Calculated properties

formula & space group & functional & result \\
\hline
Pb$_{2}$ZrTiO$_{6}$ & P4mm & r²SCAN+rVV10 & unit cell volume 135.7 Å³; number of atoms in the cell 10 \\
YCuTe$_{2}$ & P2/m & r²SCANh & unit cell volume (Z = 2) 224.9 Å³ \\
CaUSi4 & C2/c & PBEsol & unit cell volume (Z = 8) 883.2 Å³ \\
CdSnTe$_{2}$ & P4/mmm & LAK & unit cell volume 129.1 Å³; number of atoms in the cell 4 \\
Cd$_{2}$VAsO$_{7}$ & C2/m & PET-OMat-S (machine-learned potential) & unit cell volume (44 atoms) 646.1 Å³ \\
TaMo2Pt & Ama2 & r²SCAN & unit cell volume (16 atoms) 257.2 Å³ \\
GaAlPSb & R3m & LDA & unit cell volume (hexagonal axes) 286.6 Å³; number of formula units Z 3 \\
ZrIrSi & P-62m & SG4 & unit cell volume (9 atoms) 141.4 Å³ \\